Simulation summary

compound  symmetry  theory  Sc 3d contribution to N(EF) in states per eV per Sc atom  Zr 4d contribution to N(EF) in states per eV per Zr atom  N 2p contribution to N(EF) in states per eV per N atom  S 3p contribution to N(EF) in states per eV per S atom
ScZrNS  R3m  DFT-r2SCAN  0.21  0.31  0.031  0.021